According to r2SCAN+rVV10, a (10$\bar{1}$0)-oriented surface of In$_3$NiPt$_2$La$_3$ (#189) (6.6 Å thick layer) has a calculated electronic band gap of 0.00 eV.
At the r2SCAN+rVV10 level, C$_{32}$H$_{28}$F$_6$N$_8$O$_4$Zn (#2) shows a calculated electronic band gap of 4.39 eV.
According to HSE06, SrLa2Cr2O7 (I4/mmm) has a calculated electronic band gap of 3.43 eV.
At the HSE06 level, Cr$_{11}$NiS$_{16}$ (#2) shows a calculated electronic band gap of 0.29 eV.